When CsPbPuS3 (space group P21/m) is calculated with HSE06, the calculated bandgap is 1.96 eV.